Computed values

HfCu2 (#191), (0001) biaxial strain, ε = +0.75% / SG4 / lowest optical-branch frequency at the BZ center (negative for an imaginary mode): 113.1 cm^-1
Ca2HgCuP2 (P-6m2) / DFT-LDA / lowest optical-branch frequency at the BZ center (negative for an imaginary mode): -129.9 cm^-1
LuNbO4 (#36) / HSE06 hybrid DFT / lowest optical-branch frequency at the BZ center (negative for an imaginary mode): 73.72 cm^-1
Cu2ZrTe3 (#12), at p = 2 GPa / r2SCAN meta-GGA / lowest optical-branch frequency at the BZ center (negative for an imaginary mode): 43.14 cm^-1
ZrRuTe (#216), +1.6% [111] uniaxial strain / PET-OMat-S (machine-learned potential) / lowest optical-branch frequency at the BZ center (negative for an imaginary mode): 168.6 cm^-1
Li3Ga (Fm-3m), -2.4% biaxial strain in the (110) plane / DFT-LDA / lowest optical-branch frequency at the BZ center (negative for an imaginary mode): 227.0 cm^-1
AgCu2AsSe4 (I-42m) / DFT (PBEsol) / lowest optical-branch frequency at the BZ center (negative for an imaginary mode): 27.05 cm^-1 / average lattice thermal conductivity at 300 K: 1.426 W/(m·K) / basal-plane (⊥ c) lattice thermal conductivity at T = 300 K: 1.555 W/(m·K) / isotopically pure lattice thermal conductivity κ_pure at 300 K, averaged over x, y and z: 1.430 W/(m·K)
CdVO3 (#63) / HSE06 hybrid DFT / lowest optical-branch frequency at the BZ center (negative for an imaginary mode): 70.21 cm^-1
In2BiSbS2 (#8), -3% strain along [010], no Poisson relaxation / SevenNet-0+D3(BJ) (machine-learned potential) / lowest optical-branch frequency at the BZ center (negative for an imaginary mode): 22.16 cm^-1
Ti2AuAg (Pmm2) / MACE-MPA-0 (machine-learned potential) / lowest optical-branch frequency at the BZ center (negative for an imaginary mode): 64.12 cm^-1
SnCl3Br (#31), at p = 3 GPa / HSE06+D3 / lowest optical-branch frequency at the BZ center (negative for an imaginary mode): 40.69 cm^-1
Sr2Cu2NiO2Se2 (I4/mmm) / DFT (PBEsol) / lowest optical-branch frequency at the BZ center (negative for an imaginary mode): 72.49 cm^-1
Sb2Se2Te (#166), +4.5% shear, axes [11-20] and [0001] / HSE06+D3 / lowest optical-branch frequency at the BZ center (negative for an imaginary mode): 44.59 cm^-1
Mg2NiAg (Fm-3m) / MACE-MPA-0 (machine-learned potential) / lowest optical-branch frequency at the BZ center (negative for an imaginary mode): 95.74 cm^-1
LiAsN2 (I-42d) / r2SCAN meta-GGA / lowest optical-branch frequency at the BZ center (negative for an imaginary mode): 296.6 cm^-1 / average ε_∞: 4.637 / long-wavelength refractive index n_∞ averaged over polarisation directions: 2.153 / birefringence Δn (n_e − n_o): 0.092
RbTlBa2Cl6 (#146) / PET-OMAD-S (machine-learned potential) / lowest optical-branch frequency at the BZ center (negative for an imaginary mode): 39.50 cm^-1
Ti2InC MAX phase, -2.25% [0001] uniaxial strain / PET-OMat-S (machine-learned potential) / lowest optical-branch frequency at the BZ center (negative for an imaginary mode): 68.12 cm^-1
Y6BiO12 (#148), -2.4% strain along [0001], no Poisson relaxation / r2SCAN meta-GGA / lowest optical-branch frequency at the BZ center (negative for an imaginary mode): 130.4 cm^-1
Li4AgNI2 (Immm) / PET-MAD-S 1.6 (machine-learned potential) / lowest optical-branch frequency at the BZ center (negative for an imaginary mode): 55.95 cm^-1
ZrAg5O3 (#157) / DFT (PBEsol) / lowest optical-branch frequency at the BZ center (negative for an imaginary mode): 54.20 cm^-1
CdSe (#11), at p = 1.5 GPa / PET-MAD-S 1.6 (machine-learned potential) / lowest optical-branch frequency at the BZ center (negative for an imaginary mode): 31.13 cm^-1
CuAl4 (#166) / HSE06 hybrid DFT / lowest optical-branch frequency at the BZ center (negative for an imaginary mode): 93.21 cm^-1
Al2B5N6P (#160) / r2SCAN meta-GGA / lowest optical-branch frequency at the BZ center (negative for an imaginary mode): 115.2 cm^-1
Mg3Cd2ZnSe6 (P-4m2) / r2SCAN meta-GGA / lowest optical-branch frequency at the BZ center (negative for an imaginary mode): 35.12 cm^-1 / average lattice thermal conductivity at 300 K: 6.383 W/(m·K) / basal-plane (⊥ c) lattice thermal conductivity at T = 300 K: 7.471 W/(m·K) / κ_ph ∥ c at 300 K: 4.205 W/(m·K) / isotopically pure lattice thermal conductivity κ_pure at 300 K, averaged over x, y and z: 6.642 W/(m·K)
Mo4Ag (#87) / PET-OMat-S (machine-learned potential) / lowest optical-branch frequency at the BZ center (negative for an imaginary mode): 127.1 cm^-1
Zr5Pt3 (#115) / PET-MAD-S 1.6 (machine-learned potential) / lowest optical-branch frequency at the BZ center (negative for an imaginary mode): 58.29 cm^-1
Cs2NaIrCl6 (Fm-3m) / DFT (PBEsol) / lowest optical-branch frequency at the BZ center (negative for an imaginary mode): 48.57 cm^-1 / average ε_∞: 3.344 / long-wavelength refractive index n_∞ averaged over polarisation directions: 1.829 / birefringence Δn (n_e − n_o): 0.000
KLiPdCl6 (P312), -1.6% biaxial strain in the (11-20) plane / r2SCAN meta-GGA / lowest optical-branch frequency at the BZ center (negative for an imaginary mode): 44.79 cm^-1 / average ε_∞: 3.364 / long-wavelength refractive index n_∞ averaged over polarisation directions: 1.834
Pt2AgGa (#139) / HSE06 hybrid DFT / lowest optical-branch frequency at the BZ center (negative for an imaginary mode): 95.89 cm^-1
BaMg2SeS2 (#71), +3% strain along [001], no Poisson relaxation / DFT (PBEsol) / lowest optical-branch frequency at the BZ center (negative for an imaginary mode): 45.21 cm^-1 / average ε_∞: 5.511 / long-wavelength refractive index n_∞ averaged over polarisation directions: 2.348
IrPt2Al2 (P-3m1), at 10 GPa / PET-OMAD-S (machine-learned potential) / lowest optical-branch frequency at the BZ center (negative for an imaginary mode): 133.8 cm^-1
Mg2Cd3S3Te2 (#160), -0.8% [11-20] uniaxial strain / r2SCAN meta-GGA / lowest optical-branch frequency at the BZ center (negative for an imaginary mode): 24.95 cm^-1